DFT results

crystal; space group; functional; VBM offset between the two spin channels [eV]; absolute difference between majority- and minority-spin CBM energies [eV]
trigonal Ba1 Cl6 Cr1 Rb1; P-31c; r2SCAN+U+rVV10; 0.06; 1.33
monoclinic Cl6 Li1 U1; C2; r2SCAN+rVV10; 0.90; 0.29
trigonal Cl6 Cs1 K1 Np1; P-31c; r2SCAN+U; 0.49; 0.66
tetragonal Bi1 Ni1 O6 Sr2; I4/m; r2SCAN+U; 0.64; 0.66
tetragonal In2 O6 Pu1; P42/mnm; r2SCAN+U; 0.39; 1.06
RbCuAsCl6; C2; r2SCAN+U+rVV10; 0.05; 2.72
orthorhombic Ra2 S4 U1; Pbam; r2SCAN+rVV10; 1.58; 0.80
cubic Ce1 Cl6 Fr2 Rb1; Fm-3m; r2SCAN+U; 2.46; 0.81
trigonal Cs1 F6 K1 Pu1; P-31c; r2SCAN+U; 2.12; 0.99
triclinic F12 Ni1 P2; P-1; r2SCAN+U+rVV10; 0.14; 2.11
monoclinic Ce1 Rb3 Sc2 Se6; C2/m; r2SCAN+rVV10; 1.39; 0.04
trigonal Ac1 F6 Li1 Ni1; P312; r2SCAN+U; 0.15; 0.47
triclinic C6H6Cl2CuN4; P-1; r2SCAN+rVV10; 0.10; 1.81
monoclinic Cl6 Na1 Pu1 Rb2; P21/c; r2SCAN+U; 1.93; 1.68
Mn2Ti3W(PO4)6; R3; r2SCAN+U; 1.99; 0.07